Simulation summary

formula; space group; system; method; remark; electron band mass [m₀]
C10H11N3O2; P-1; -; r²SCAN+rVV10; -; 9.40
InGeS3; P-31m; -; vdW-DF3-opt2; -; 0.16
FrH2; C2/m; -; r²SCAN+rVV10; -; 0.82
KSr2AcS4; P2/m; -; r²SCAN+rVV10; -; 0.50
Gd3La5O12; P1; -; r2SCAN meta-GGA; -; 0.74
CsH2ICl8; P-1; -; r²SCAN+rVV10; -; 1.70
IrRb2Te3O12; C2/m; -; r2SCAN meta-GGA; -; 1.50
SnBi2SrO6; R3; -1.6% isotropic strain within the (10-10) plane; r2SCAN meta-GGA; -; 1.01
C6H12Te2; P-1; -; r2SCAN meta-GGA; -; 1.92
AgCuZnF6; P-31c; -; r2SCAN meta-GGA; -; 13.00
SnSc2ZnN4; I-4; -; HSE06 hybrid DFT; -; 0.48
GeTiO4; Pmmm; -; r2SCAN meta-GGA; -; 0.66
C6H16Cl4N2Pb; P2_1/c; -; r²SCAN+rVV10; -; 0.61
Sr2CN2F2; P-3m1; -; r2SCAN meta-GGA; -; 0.62
Pu2Ba3NaO9; Cm; -; r2SCAN meta-GGA; -; 47.00
TlAg2CsCl4; P2/m; -; DFT (PBEsol); -; 0.51
zinc blende AlP; -; -; r²SCAN+rVV10; -; 0.33
Rb2Ge3P3; C2/m; -; r²SCAN+rVV10; -; 0.91
HgBiRbF6; P312; -; r2SCAN meta-GGA; -; 8.00
Ca2SrBaI8; Immm; -; DFT (PBEsol); -; 0.55
Ge4SSe3; Pm; -2% uniaxial strain along [010]; DFT-LDA; doubtful: it relaxed to a cell whose proportions differ from the given one's by over 8%; 0.19
SnCaAg2Se4; I-42m; -; HSE06 hybrid DFT; -; 0.19
NaTcCl5; C2/c; -; r²SCAN+rVV10; -; 1.80
2H-BaNiO3; P63/mmc; -1% biaxial strain in the (11-20) plane; HSE06 hybrid DFT; doubtful; 1.39